Simulation summary

compound; symmetry; case; functional; remark; result
VIrSi; P-6m2; -; r2SCAN; -; "nearest neighbours (Ir–Si) 2.38 Å; nearest neighbours (V–Ir) 2.76 Å"
UCuBi2; P4/nmm; -; AM05; not the ground state; magnetic moment 0.60 μB/atom
HgCdO2; R-3m; substitutional F impurity at the O site (F_O); r²SCAN with HSE06 band edges; further charges may be stable; "zero phonon line (hole capture at charge 0) 1.63 eV; mean phonon energy (hole capture at charge 0) 46 meV"
LaPtGaN; P4/nmm; [100] axis strained uniaxially by +1.2%; optB88-vdW; -; density of states within about 0.2 eV of the Fermi level 0.328 states/eV per atom
Ag6AsPS8; Pm; [100] axis strained uniaxially by -2.4%; HSE06; -; lowest optical phonon at the zone centre (negative if imaginary) 27.17 cm⁻¹
ZrSe3; P21/m; -; r²SCAN+rVV10; -; bulk modulus 38 GPa
Sr3Al2O6; I4/mmm; p-type carriers; r²SCAN with spin–orbit coupling; -; "highest power factor over relaxation time (300 K) 6.6 ×10¹⁰ W/(m K² s); highest power factor over relaxation time (600 K) 18 ×10¹⁰ W/(m K² s); highest power factor over relaxation time (900 K) 29 ×10¹⁰ W/(m K² s)"
Ti6IrBi; Pm-3; under biaxial strain of +1.5% in the (001) plane, other dimensions fixed; r²SCAN+SOC; -; density of states within about 0.2 eV of the Fermi level 1.009 states/eV per atom
LiNO2·H2O; P21/c; -; r²SCAN+rVV10; -; bulk modulus 24 GPa
V5O6(BO3); Cmc21; -; r²SCAN+U; -; "electron density of states mass 12 m_e; effective density of conduction states at 300 K 1.1e+21 per cm³; distance to the next conduction band of its spin 0.00 eV; hole mass 13 m_e; hole density of states mass 7.7 m_e; effective density of valence states at 300 K 5.4e+20 per cm³"
BaCaGa4O8; Imm2; neutral O-site vacancy (V_O); HSE06; -; change of the net moment by a vacancy 0.00 μB
a-(Ta2O5)0.537(Y2O3)0.315(ZrO2)0.148; -; -; r²SCAN+rVV10; "a learned potential made the glass; this method failed its lab check; its conductivities tend to be low"; "Allen-Feldman thermal conductivity at 300 K 0.769 W/(m K); thermal diffusivity at 300 K 0.327 mm²/s"